DFT results

Y4PdIn in F-43m; r²SCAN; In 5p orbital occupancy per atom: 2.5; occupied In 5p band center relative to the Fermi level: -2.03 eV
LaSbSe in Imm2, No. 44; r2SCAN+rVV10; La 5d orbital occupancy per atom: 1.9; La 4f orbital occupancy per atom: 0.2; occupied La 4f band center relative to the Fermi level: -1.84 eV; Sb 5s orbital occupancy per atom: 1.6; occupied Sb 5s band center relative to the Fermi level: -9.08 eV; Sb 5p orbital occupancy per atom: 3.3
C4H9NO4S in Pc, No. 7; r2SCAN+rVV10; C 2p orbital occupancy per atom: 2.4; VBM-referenced center of mass of the occupied C 2p partial DOS: -5.78 eV; H 1s orbital occupancy per atom: 0.5; VBM-referenced center of mass of the occupied H 1s partial DOS: -6.68 eV; O 2p orbital occupancy per atom: 4.7; VBM-referenced center of mass of the occupied O 2p partial DOS: -3.69 eV
NaScB2O5 in P21/c, No. 14; r²SCAN; Sc 3d orbital occupancy per atom: 1.1; VBM-referenced center of mass of the occupied Sc 3d partial DOS: -2.68 eV; B 2p orbital occupancy per atom: 1.1; VBM-referenced center of mass of the occupied B 2p partial DOS: -4.15 eV; O 2p orbital occupancy per atom: 5.0; VBM-referenced center of mass of the occupied O 2p partial DOS: -2.39 eV
C10H16ClN in P21; r2SCAN+rVV10; C 2p orbital occupancy per atom: 3.0; VBM-referenced center of mass of the occupied C 2p partial DOS: -4.13 eV; H 1s orbital occupancy per atom: 0.7; VBM-referenced center of mass of the occupied H 1s partial DOS: -4.93 eV; N 2p orbital occupancy per atom: 3.5; VBM-referenced center of mass of the occupied N 2p partial DOS: -6.70 eV
MoRu5 in Cm, No. 8; r²SCAN; Mo 4d orbital occupancy per atom: 5.1; occupied Mo 4d band center relative to the Fermi level: -2.92 eV; Ru 4d orbital occupancy per atom: 7.2; occupied Ru 4d band center relative to the Fermi level: -3.09 eV
Cs3GeF7 in P4/mbm, No. 127; r²SCAN; F 2p orbital occupancy per atom: 5.7; VBM-referenced center of mass of the occupied F 2p partial DOS: -2.78 eV
C22H27Cl2NSn in C2, No. 5; r2SCAN+rVV10; N 2p orbital occupancy per atom: 2.3; VBM-referenced center of mass of the occupied N 2p partial DOS: -5.97 eV; H 1s orbital occupancy per atom: 0.7; VBM-referenced center of mass of the occupied H 1s partial DOS: -5.05 eV; Sn 5s orbital occupancy per atom: 1.1; VBM-referenced center of mass of the occupied Sn 5s partial DOS: -6.28 eV